r2SCAN+rVV10 run on MgSn2Se4 in C2, #5 finished: calculated band gap = 0.9 eV
hybrid DFT (HSE06) run on Cs2RbGaBi2 in Ibam finished: calculated band gap = 0.6 eV
DD-RSH-CAM with spin-orbit coupling run on ilmenite sodium antimonate finished: calculated band gap = 6.8 eV [measured: band gap 3.6 eV (ilmenite)]
hybrid DFT (HSE06) run on arsenic triselenide in P2_1, #4 finished: calculated band gap = 1.7 eV [measured: As2Se3 (amorphous): optical gap 1.76 eV (Tauc plot)]
hybrid DFT (HSE06) run on ZnHgAs2P2 in C2, #5, 83% unlike-species pairs, C2 ordering (remark: doubtful) finished: calculated band gap = 0.5 eV
rVV10 run on LaAt3 in Cmcm, #63, atomically thin sheet, 1-layer finished: calculated band gap = 1.7 eV
DFT (r2SCAN) run on potassium ferricyanide in P2_1/c, #14 finished: calculated band gap = 1.0 eV
an optimally tuned hybrid with spin-orbit coupling run on BeGa2SiN4 in I-4, #82 finished: calculated band gap = 5.3 eV
hybrid DFT (HSE06) run on La6AgTe8 in R-3, #148 finished: calculated band gap = 0.0 eV
r2SCAN+rVV10 run on C13H11NS2 in P-1, #2 finished: calculated band gap = 2.2 eV
r2SCAN+D3(BJ)-ATM+SOC run on BiSb3S4Te2 in Cm, #8, +2% strain along [010], no Poisson relaxation finished: calculated band gap = 0.3 eV
hybrid DFT (HSE06) run on NiAgCu5 in R3m, #160, +2% equibiaxial strain in (0001) finished: calculated band gap = 0.0 eV
HSE06+D3 run on GaCl2I in C2/m, #12, under 3 GPa pressure finished: calculated band gap = 4.1 eV
DFT (r2SCAN) run on Zr2TiBi in Cmcm, -2.25% uniaxial strain along [001], other dimensions held finished: calculated band gap = 0.0 eV
hybrid DFT (HSE06) run on Rb3Mo2Cl9 in P6_3/mmc, #194 finished: calculated band gap = 3.5 eV
hybrid DFT (HSE06) run on InGaAsP in P-4m2, #115, +1.5% [001] uniaxial strain finished: calculated band gap = 1.1 eV